Y2Si3O3N4 in P-421m was studied in DFT-r2SCAN, where its highest phonon frequency ω_max equals 1076 cm^-1, its centroid of the phonon DOS equals 495 cm^-1, its Θ_D from the first moment of the phonon DOS equals 949 K, its largest phonon DOS gap equals 77 cm^-1, its E_ZPE equals 92.0 meV per atom and its mass-specific isochoric heat capacity at 298 K equals 0.524 J/g·K.
CoGe(BO3)2 in #148 was studied in r²SCAN+U, where its highest phonon frequency ω_max equals 1400 cm^-1, its frequency of the uppermost LO branch as q → 0 equals 1400 cm^-1, its centroid of the phonon DOS equals 564 cm^-1, its Θ_D from the first moment of the phonon DOS equals 1082 K, its largest phonon DOS gap equals 268 cm^-1 and its E_ZPE equals 104.9 meV per atom.
Within DFT-r2SCAN, SrYCuS3 in P21/m is found to have a highest phonon frequency ω_max of 326 cm^-1, a frequency of the uppermost LO branch as q → 0 of 324 cm^-1, a centroid of the phonon DOS of 178 cm^-1, a Θ_D from the first moment of the phonon DOS of 341 K, a largest phonon DOS gap of 0 cm^-1 and an E_ZPE of 33.1 meV per atom.